Computed values

CaPbCl4 (C2/m) was studied in HSE06+D3, where its volume of the unit cell (Z = 2) equals 341.6 Å³ and its volume per atom equals 28.47 Å³. yttrium oxytelluride (I4/mmm) was studied in PET-OMAD-S (machine-learned potential), where its volume of the unit cell (Z = 2) equals 183.3 Å³. Within r2SCAN, Sr2La2O5 (Cmce) is found to have a volume of the unit cell (36 atoms) of 574.2 Å³. IrCuIn2 (P4/mmm) was studied in r2SCAN, where its volume of the unit cell equals 67.16 Å³ and its number of atoms in the cell equals 4. In2Ga2PSbAs2 (Pm) was studied in B3LYP+SOC, where its volume of the unit cell equals 221.8 Å³ and its number of atoms in the cell equals 8. Within MACE-MPA-0 (machine-learned potential), NbCoGe (P4/nmm) is found to have a volume of the unit cell (6 atoms) of 86.86 Å³ and a volume per atom of 14.48 Å³. TaPd2Cu (I4/mmm) was studied in HISS+SOC, where its volume of the unit cell (8 atoms) equals 115.5 Å³ and its volume per atom equals 14.44 Å³. AuIn2Cu2Sb (R-3m) was studied in PET-OMAD-S (machine-learned potential), where its volume of the unit cell (hexagonal axes) equals 352.3 Å³ and its number of formula units Z equals 3. Cs2UCl2F4 (C2/m) was studied in r²SCAN+U, where its volume of the unit cell equals 490.5 Å³ and its number of atoms in the cell equals 18. Within PBEsol, NaLi2Lu3Rh3Sb3 (Imm2) is found to have a volume of the unit cell (Z = 2) of 421.0 Å³. Within PBE, Na2Mn2PAs (P4mm) is found to have a volume of the unit cell of 114.0 Å³, a number of atoms in the cell of 6 and a volume per atom of 19.00 Å³. Within SevenNet-0 (machine-learned potential), MnOF2 (P2_1/c) is found to have a volume of the unit cell (16 atoms) of 229.1 Å³.